According to r2SCAN meta-GGA, K2NiF4-type Sr2FeO4 has a magnon bandwidth of 305 meV.

At the r2SCAN meta-GGA level, YCu2O4 (I41/a) shows a magnon bandwidth of 32 meV.